Calculated properties

We ran vdW-DF-cx on MgPd5 (space group Cmmm) and found that its unit cell volume is 178.4 Å³ and its number of formula units Z is 2.

We ran r2SCAN+D3(BJ)-ATM on AgPN2 (space group I-42d) and found that its volume of the conventional unit cell is 175.1 Å³ and its number of formula units Z is 4.

We ran GGA-PBEsol on monoclinic GaAlO3 (space group Cm) and found that its conventional cell volume is 200.0 Å³, its number of formula units Z is 4 and its volume per atom is 10.00 Å³.

When orthorhombic Rb4AgInH8 (space group Cmmm) is calculated with PET-OMAD-S (machine-learned potential), the volume of the conventional unit cell (Z = 2) is 612.4 Å³.

When monoclinic W4FeNiB4 (space group C2/m) is calculated with GGA-PBEsol, the cell volume V is 202.8 Å³, the number of atoms in the cell is 20 and the volume per atom is 10.14 Å³.

We ran PET-OMat-S (machine-learned potential) on cubic Y3Mg (space group Pm-3m) and found that its cell volume V is 120.9 Å³, its number of atoms in the cell is 4 and its volume per atom is 30.22 Å³.

When CoTi2Si2 (space group P4/mbm) is calculated with GGA-PBEsol, the unit-cell volume (Z = 2) is 134.3 Å³.

We ran r²SCAN on trigonal MnFeSi (space group P3m1) and found that its cell volume V (6 atoms) is 63.84 Å³.

When trigonal GeC (space group P3m1) is calculated with r2SCAN+rVV10, the volume of the conventional unit cell is 76.17 Å³ and the number of atoms in the cell is 6.

When triclinic CaAuF5 (space group P-1) is calculated with r²SCAN, the unit cell volume (Z = 1) is 118.7 Å³.

When trigonal TiSSe (space group P-3m1) is calculated with rev-vdW-DF2, the unit cell volume (6 atoms) is 119.9 Å³ and the volume per atom is 19.98 Å³.

We ran r²SCAN on orthorhombic Pb4Zr2Sb2O13 (space group Imm2) and found that its cell volume (Z = 2) is 611.7 Å³.

We ran r²SCAN on orthorhombic MgCu2SiS4 (space group Pmn2_1) and found that its cell volume V (Z = 2) is 297.6 Å³.

We ran GGA-PBEsol on orthorhombic Zr2CN (space group Imma) and found that its volume of the unit cell is 392.4 Å³ and its number of atoms in the cell is 32.

When WReC (space group P3m1) is calculated with r²SCAN, the unit cell volume is 36.21 Å³ and the number of atoms in the cell is 3.

We ran GGA-PBE on rhombohedral Sr3Fe4O8Cl2 (space group R-3) and found that its cell volume (hexagonal axes) is 898.1 Å³, its number of atoms in the cell is 51 and its volume per atom is 17.61 Å³.